At the DFT (r2SCAN) level, fcc Ca [Fm-3m] (+2% biaxial strain in the (111) plane, other dimensions held) (remark: doubtful) shows a Drude plasma energy (in the basal plane) of 4.685 eV.